Computed values

compound & space group & theory & remark & result \\
\hline
RbCdInCl6 & P312 & DD-r²SCANH & - & calculated minimum direct energy gap 7.009 eV \\
a-Si$_{0.9}$C$_{0.1}$ (ρ = 2.368 g/cm³) & - & r²SCAN+rVV10 & a learned potential made the glass & Cahill–Pohl κ$_{min}$ at 300 K 1.1 W/(m K); Cahill-Pohl minimum thermal conductivity at high temperature 1.4 W/(m K); longitudinal sound speed c$_L$ 8.12 km/s; shear-wave velocity V$_S$ 4.77 km/s \\
Na$_2$CuV$_2$O$_4$F$_6$·2H$_2$O & P2$_1$/c, no. 14 & r2SCAN & - & elastic shear modulus 26.7 GPa; tensile modulus 67.7 GPa; Poisson's ratio ν 0.27; crystal density 3.25 g cm⁻³; bulk modulus 46.9 GPa; A$_U$ 0.69 \\
C$_{10}$H$_{10}$CdCl$_4$N$_2$ & C2/c, no. 15 & r²SCAN+rVV10 shifted to the HSE06 gap & - & n at 589 nm along the indicatrix axis 22° from the crystallographic c axis 1.72; n (E ∥ b, λ = 589 nm) 2.00; 589 nm refractive index along an indicatrix axis inclined at 46° to a 2.08 \\